Calculated properties

Crystal & Functional & Remark & log10(compensating charge concentration [cm^-3]) \\
\hline
Ga-doped Ge with a doping level of 10^20.2 cm⁻³ and a growth temperature of 600 °C & our DFT code (r2SCAN) & an upper limit & 12 \\
GaSb, doped with 10^18.5 cm⁻³ Zn, grown at 600 °C with anion share 0.5 & our DFT code (r2SCAN) & an upper limit & 12 \\
MoSe$_{2}$ containing 10^20 Nb atoms/cm³, grown at 1100 °C and anion richness 0.9 (0 = anion-poor, 1 = anion-rich) & VASP (PBEsol with hybrid band edges) & an upper limit & 12 \\